DFT results

1. Rb2OsRe2O12 (space group #88): r²SCAN net magnetic moment 0.00 μB/atom
2. Rb2SnPo5 (space group #140): r2SCAN+rVV10 net magnetic moment 0.00 μB/atom